Calculated properties

zincblende ZnS, complex of a zinc vacancy defect and chlorine replacing sulfur by HSE06 (remark: the host may rearrange around Cl_S–v_Zn(+1); shallow levels aren't counted) => highest thermodynamically stable charge state 1 e
RuGaSbO₆ [P4₂nm, #102] by r2SCAN => electron occupation of the 5s subshell per antimony atom 0.8, occupied Sb 5s band centre relative to the VBM -9.24 eV, electron occupation of the 5p subshell per antimony atom 1.1, occupied Sb 5p band centre relative to the VBM -6.07 eV, electron occupation of the 2p subshell per oxygen atom 4.9, occupied O 2p band centre relative to the VBM -4.07 eV
amorphous HfO₂ with a Ni₃Ga overlayer by r2SCAN (remark: a learned potential made the glass; this method failed a lab check: effective work function on HfO₂) => effective work function (EWF) 4.164 eV
Na₂Be₄B₄O₁₁ [P1, #1] by MS2 => enthalpy of formation -2.56 eV per atom
Bi₂AuCs [P2/m, #10] by r2SCAN+rVV10 => d_NN(Au–Bi) 2.81 angstrom, d_NN(Cs–Au) 3.48 angstrom
K2HfH4F2 [Amm2] by r2SCAN => enthalpy of formation -1.53 eV per atom
La2Mg15Zn2 [R-3m] by r2SCAN => density of states at the Fermi energy 0.41 per eV per atom
wolframite TaInO₄ by DD-r2SCANH with spin-orbit coupling => smallest vertical gap relative to the band gap E_g, both from DD-r2SCANH 0.18 eV
Zn₄La₂CaSi₄ [Immm, #71] by r2SCAN => elastic stiffness C11 165 GPa, elastic stiffness C12 42.1 GPa, elastic stiffness C13 47.4 GPa, elastic stiffness C22 114 GPa, elastic stiffness C23 55.0 GPa, elastic stiffness C33 165 GPa
Cu₉Sc₂Ca [R3̄m, #166] by r2SCAN => imaginary part of the dielectric constant due to interband transitions at 0.5 eV 133, imaginary part of the dielectric constant due to interband transitions at 0.75 eV 61, imaginary part of the dielectric constant due to interband transitions at 1 eV 39, imaginary part of the dielectric constant due to interband transitions at 1.25 eV 24, imaginary part of the dielectric constant due to interband transitions at 1.5 eV 18, imaginary part of the dielectric constant due to interband transitions at 2 eV 12
melt-quenched amorphous In–Sb–Se (18 at.% In, 24 at.% Sb and 58 at.% Se) by r2SCAN with HSE06's shift (remark: a learned potential made the glass) => n (λ = 1550 nm) 3.156
Cs3Hg4 [C2/m], (001) surface by RPBE (remark: relaxed again to a c axis 22% longer than its try's) => nitrogen adsorption energy calculated with the RPBE functional 2.48 eV
hcp Y by BEEF-vdW => magnetization M 0.00 μ_B/atom
Al₃Pd₄Sc₂ [Cmce, #64] by r2SCAN => average Bader charge of Sc 1.65 e, average Bader charge of Pd -2.03 e, average Bader charge of Al 1.61 e
SrCa8Sb6 [R-3], electrons by HSE06 with spin–orbit coupling => thermopower S with 1e+18 carriers/cm³ at 900 K -689 μV/K, thermopower S with 1e+19 carriers/cm³ at 900 K -492 μV/K, thermopower S with 1e+20 carriers/cm³ at 900 K -296 μV/K, thermopower S with 1e+21 carriers/cm³ at 900 K -118 μV/K
Tl₄SBrF [P2₁/m, #11] by r2SCAN+rVV10 => E above hull 50 meV atom⁻¹, atomization energy per atom 3.07 eV per atom, density 8.04 g cm⁻³, formation energy with SOC -0.867 eV per atom
Bi₂S₃ [C2/m, #12] by r2SCAN with spin–orbit coupling (remark: The undoped crystal's own electrons and holes change the coefficient by 10 μV/K or more up to 10¹⁹ per cm³ at 600 K and up to 10²⁰ at 900 K, and the second set's often at heavier doping and lower temperature too. Those values, of which some even have their sign reversed, hang on the gap, and on giving electrons and holes the same relaxation time. r2SCAN usually makes a gap too narrow. HSE06 gives these bands a gap of 0.62 eV) => equilibrium electron-hole pair density of the undoped crystal at 300 K 5.1e+15 cm^-3, equilibrium electron-hole pair density of the undoped crystal at 600 K 8e+17 cm^-3, equilibrium electron-hole pair density of the undoped crystal at 900 K 6.3e+18 cm^-3
NiCoZr₂ [P1̄, #2] by r2SCAN => spectral width of the hyperbolic regime 0.00 eV, absorptive part ε_2 of the interband dielectric function averaged from 800 to 2500 nm 42
rocksalt TaC [Fm3̄m, #225] by r2SCAN => 5d-projected local density of states at the Fermi level per eV per tantalum atom 0.43, 2p-projected local density of states at the Fermi level per eV per carbon atom 0.14
HfPdSr₂O₆ [P2₁/c, #14], temperature: 300 K by r2SCAN => lattice component of thermal conductivity (κ_l) 3.8 W m-1 K-1, isotopically pure lattice thermal conductivity 3.8 W m-1 K-1, κ_lat (grain size 100 nm) 2.9 W m-1 K-1, phonon thermal diffusivity 1.5 mm²/s, C_V 2.60 MJ/(m³ K), heat-capacity-weighted anharmonic phonon linewidth as a percentage of frequency 2.4
Rh₆MnCr₂ [C2/m, #12] by r2SCAN => d_NN(Cr–Rh) 2.63 angstrom, d_NN(Mn–Rh) 2.64 angstrom, nearest-neighbour Rh–Rh distance 2.64 angstrom
h-BN [P63/mmc], Be on B's site next to C on N's site by HSE06 => net spin magnetic moment m_s at defect charge +1 1 Bohr magnetons, net spin magnetic moment m_s at defect charge -1 1 Bohr magnetons, net spin magnetic moment m_s at defect charge -2 0 Bohr magnetons
Fe2Ge [P-3m1] by r2SCAN => 3d-projected local density of states at the Fermi level per eV per iron atom 0.70, 4s-projected local density of states at the Fermi level per eV per germanium atom 0.051, 4p-projected local density of states at the Fermi level per eV per germanium atom 0.20
Al₃HoC₃ [P6₃/mmc, #194] by r2SCAN (remark: has imaginary modes) => min. phonon freq. (imag. as negative) -99 1/cm